* CaMg2N2 in P-3m1: r²SCAN Bader volume averaged over Ca sites 12.3 Å³, Bader volume averaged over Mg sites 5.3 Å³, Bader volume averaged over N sites 21.2 Å³
* Hg5Re2O10 in P21/c, #14: r2SCAN+rVV10 Bader volume averaged over Hg sites 23.5 Å³, Bader volume averaged over Re sites 11.2 Å³, Bader volume averaged over O sites 15.0 Å³
* Zr4MnCu3 in P4/mmm, #123: r²SCAN Bader volume averaged over Zr sites 16.2 Å³, Bader volume averaged over Mn sites 20.0 Å³, Bader volume averaged over Cu sites 19.0 Å³
* La5Ga2Sn5 in C2/m, #12: r²SCAN Bader volume averaged over La sites 25.6 Å³, Bader volume averaged over Ga sites 23.6 Å³, Bader volume averaged over Sn sites 35.9 Å³
* CaPdIn in P-62m, #189: r²SCAN Bader volume averaged over Ca sites 14.0 Å³, Bader volume averaged over Pd sites 27.9 Å³, Bader volume averaged over In sites 25.6 Å³
* Ca2Cu3Ga2 in C2/m, #12: r²SCAN Bader volume averaged over Ca sites 14.9 Å³, Bader volume averaged over Cu sites 19.6 Å³, Bader volume averaged over Ga sites 21.9 Å³
* C5H5N3OS in P21/c: r2SCAN+rVV10 Bader volume averaged over C sites 9.0 Å³, Bader volume averaged over H sites 4.8 Å³, Bader volume averaged over O sites 17.8 Å³, Bader volume averaged over N sites 16.2 Å³, Bader volume averaged over S sites 25.9 Å³
* Ba3Pd6Al2 in Im-3m, #229: r²SCAN Bader volume averaged over Ba sites 26.9 Å³, Bader volume averaged over Pd sites 23.0 Å³, Bader volume averaged over Al sites 13.3 Å³
* Li3VCl6 in C2, #5: r2SCAN+U Bader volume averaged over Li sites 3.6 Å³, Bader volume averaged over V sites 9.3 Å³, Bader volume averaged over Cl sites 29.9 Å³
* HfPSe in P4/nmm: r2SCAN+rVV10 Bader volume averaged over Hf sites 13.1 Å³, Bader volume averaged over P sites 16.4 Å³, Bader volume averaged over Se sites 28.4 Å³
* CdPdRh2O6 in Cmmm, #65: r²SCAN Bader volume averaged over Cd sites 13.9 Å³, Bader volume averaged over Pd sites 15.2 Å³, Bader volume averaged over Rh sites 11.2 Å³, Bader volume averaged over O sites 10.4 Å³
* Ti4VBi2 in I4/mcm, #140: r²SCAN Bader volume averaged over Ti sites 13.2 Å³, Bader volume averaged over V sites 19.0 Å³, Bader volume averaged over Bi sites 35.8 Å³